Formula; Space group; System; Method; Result
TlPbCo2Cl8; R-3, rhombohedral; -; HSE; computed band gap E_g 0.00 eV
La2CoIr3As4; P-4m2, tetragonal; -; r²SCAN; "logarithmic volume derivative of the magnetic moment 1.39; inverse volume compressibility 145 GPa"
GeSiO4; P3121, trigonal; Si 2p3/2 core level; HSE; binding energy with respect to the top of the valence band 98.40 eV
CuAu8; I4/mmm; -; r²SCAN; "shear modulus μ 20.5 GPa; Young's modulus 59.0 GPa; Poisson's ratio (μ) 0.44; crystallographic density D_x 17.9 g/cm3; inverse volume compressibility 155 GPa; universal anisotropy 0.90"
K3Ta2SbO9; P-3m1; -; DSH+SOC; computed minimum direct band gap 5.928 eV
hexagonal Ru (0001) grown on orthorhombic Sb2Se3 (100); -; -; r2SCAN+rVV10; "smallest cross-interface atomic separation 2.38 Å; interface dipole potential step ΔV 0.12 eV"
Ni4ZnGa3; P4/mmm, tetragonal; -; r²SCAN; "Re ε_r at 633 nm wavelength -2.5; imaginary part of the relative permittivity at 633 nm 9.0"
HfTiNi2; R-3m, rhombohedral; -; r²SCAN; "absorption cross section per particle volume (C_abs/V) for a small sphere immersed in water, 400 to 700 nm 15 μm²/μm³; absorption cross section per particle volume (C_abs/V) for a small sphere immersed in water, 700 to 1350 nm 5.4 μm²/μm³"